Calculations on skutterudite Sn₃Ir₂Te₃ with r2SCAN+SOC yield a valence spin splitting of 0.00 meV, a valence spin splitting coefficient α of 0.00 eV Å, a conduction spin splitting of 0.00 meV and a conduction spin splitting coefficient α of 0.00 eV Å.